{"compound": "D03-ordered Fe3Al", "method": "r²SCAN", "unit-cell volume [Å³]": 193.6, "number of atoms in the cell": 16, "volume per atom [Å³]": 12.10}
{"compound": "orthorhombic Mg5SnSe4Te2", "space_group": "Pmm2", "method": "PET-OMAD-S (machine-learned potential)", "unit-cell volume (12 atoms) [Å³]": 283.0}
{"compound": "tetragonal Hf3Ge2", "space_group": "P4/mbm", "method": "PBEsol", "unit-cell volume [Å³]": 183.2, "number of formula units Z": 2, "volume per atom [Å³]": 18.32}
{"compound": "orthorhombic Ca3FeN3", "space_group": "Cmcm", "method": "r²SCAN", "unit-cell volume [Å³]": 425.9, "number of atoms in the cell": 28}
{"compound": "zinc-blende MgTe", "method": "AM05", "unit-cell volume [Å³]": 270.7, "number of atoms in the cell": 8}
{"compound": "monoclinic Al4GeO8", "space_group": "C2/m", "method": "PBE", "unit-cell volume [Å³]": 265.5, "number of atoms in the cell": 26}
{"compound": "monoclinic Mg2Sn2GeO8", "space_group": "C2", "method": "mBEEF", "unit-cell volume [Å³]": 305.0, "number of formula units Z": 2}
{"compound": "CrCoNi2", "space_group": "P4/mmm", "method": "PBEsol", "remark": "doubtful", "unit-cell volume [Å³]": 42.14, "number of formula units Z": 1}
{"compound": "tetragonal ZnTiPt6", "space_group": "P4/mmm", "method": "HSE06", "unit-cell volume [Å³]": 118.3, "number of atoms in the cell": 8}
{"compound": "cubic CsKMoF6", "space_group": "F-43m", "method": "LDA", "unit-cell volume [Å³]": 605.9, "number of formula units Z": 4}
{"compound": "tetragonal CsPt8Si8", "space_group": "P422", "method": "r²SCAN", "unit-cell volume [Å³]": 326.1, "number of formula units Z": 1, "volume per atom [Å³]": 19.18}
{"compound": "cubic ScGaBr6", "space_group": "Fm-3m", "method": "r²SCAN", "unit-cell volume (32 atoms) [Å³]": 1110}